DFT results

## Sr2MgIn3Ga4 (P-4m2, no. 115)
r²SCAN results
interband ε2 (3 eV): 20
interband ε2 (5 eV): 4.5

## ZrPt2Cu (Pmmn, no. 59)
r²SCAN results
interband ε2 (0.5 eV): 22
interband ε2 (0.75 eV): 28
interband ε2 (1 eV): 22
interband ε2 (1.25 eV): 19
interband ε2 (1.5 eV): 22
interband ε2 (2 eV): 23

## La6AsSe3S2 (C2/m, no. 12)
r2SCAN+rVV10 results
interband ε2 (0.5 eV): 55
interband ε2 (0.75 eV): 15
interband ε2 (1 eV): 5.5
interband ε2 (1.25 eV): 2.8
interband ε2 (1.5 eV): 1.9
interband ε2 (2 eV): 1.7

## SrPt4Bi12 (Im-3, no. 204)
r2SCAN+rVV10 results
interband ε2 (0.5 eV): 99
interband ε2 (0.75 eV): 47
interband ε2 (1 eV): 31
interband ε2 (1.25 eV): 35
interband ε2 (1.5 eV): 35
interband ε2 (2 eV): 23

## Ni6ZnIn (P4/mmm, no. 123)
r²SCAN results
interband ε2 (3 eV): 8.4
interband ε2 (5 eV): 7.2

## SrAu2Si (Cmcm, no. 63)
r²SCAN results
interband ε2 (3 eV): 13
interband ε2 (5 eV): 5.9

## Zr4Ir3Pd (Pm, no. 6)
r²SCAN results
interband ε2 (3 eV): 20
interband ε2 (5 eV): 14

## PrNiC2 (Amm2)
r²SCAN results
interband ε2 (3 eV): 10
interband ε2 (5 eV): 5.6

## Pd3Sn2Se2 (R-3m, no. 166)
r²SCAN results
interband ε2 (0.5 eV): 51
interband ε2 (0.75 eV): 32
interband ε2 (1 eV): 24
interband ε2 (1.25 eV): 24
interband ε2 (1.5 eV): 21
interband ε2 (2 eV): 22

## BaHf4S8 (R-3m)
r2SCAN+rVV10 results
interband ε2 (0.5 eV): 4.5
interband ε2 (0.75 eV): 0.91
interband ε2 (1 eV): 0.29
interband ε2 (1.25 eV): 0.08
interband ε2 (1.5 eV): 0.03
interband ε2 (2 eV): 0.06

## Mn3Ga (Fm-3m, no. 225)
r²SCAN results
interband ε2 (0.5 eV): 22
interband ε2 (0.75 eV): 19
interband ε2 (1 eV): 17
interband ε2 (1.25 eV): 23
interband ε2 (1.5 eV): 16
interband ε2 (2 eV): 10

## Ti2Co (Cmcm, no. 63)
r²SCAN results
interband ε2 (3 eV): 21
interband ε2 (5 eV): 8.4

## Ca3Ta3NbN8 (R-3m, no. 166)
r²SCAN results
interband ε2 (3 eV): 8.1
interband ε2 (5 eV): 4.2

## Nb5PdPt4 (P4/mmm, no. 123)
r²SCAN results
interband ε2 (3 eV): 16
interband ε2 (5 eV): 13

## La3YAl8 (R3m, no. 160)
r²SCAN results
interband ε2 (0.5 eV): 64
interband ε2 (0.75 eV): 64
interband ε2 (1 eV): 48
interband ε2 (1.25 eV): 37
interband ε2 (1.5 eV): 38
interband ε2 (2 eV): 26

## tantalum disulfide (R-3m, no. 166)
r2SCAN+rVV10 results
interband ε2 (3 eV): 3.1
interband ε2 (5 eV): 4.7

## Nb2PTe2 (R-3m, no. 166)
r2SCAN+rVV10 results
interband ε2 (3 eV): 17
interband ε2 (5 eV): 5.1

## TbGa3 (P6_3/mmc, no. 194)
r²SCAN results
interband ε2 (3 eV): 19
interband ε2 (5 eV): 8.8

## Hf2MnCo (Fm-3m, no. 225)
r²SCAN results
interband ε2 (3 eV): 20
interband ε2 (5 eV): 11

## La4GeS3 (I4/mmm, no. 139)
r2SCAN+rVV10 results
interband ε2 (0.5 eV): 14
interband ε2 (0.75 eV): 8.5
interband ε2 (1 eV): 4.2
interband ε2 (1.25 eV): 5.8
interband ε2 (1.5 eV): 6.3
interband ε2 (2 eV): 6.4

## TaCo9Al2 (P4/mmm, no. 123)
r²SCAN results
interband ε2 (3 eV): 18
interband ε2 (5 eV): 7.3

## Sr2Pt4Ge3P (P-4m2, no. 115)
r²SCAN results
interband ε2 (0.5 eV): 61
interband ε2 (0.75 eV): 38
interband ε2 (1 eV): 27
interband ε2 (1.25 eV): 24
interband ε2 (1.5 eV): 23
interband ε2 (2 eV): 13

## Pt3AuSn6 (R-3m, no. 166)
r²SCAN results
interband ε2 (0.5 eV): 45
interband ε2 (0.75 eV): 51
interband ε2 (1 eV): 44
interband ε2 (1.25 eV): 37
interband ε2 (1.5 eV): 30
interband ε2 (2 eV): 23

## Y6Sb3AsSe2 (C2/m, no. 12)
r2SCAN+rVV10 results
interband ε2 (3 eV): 9.9
interband ε2 (5 eV): 8.7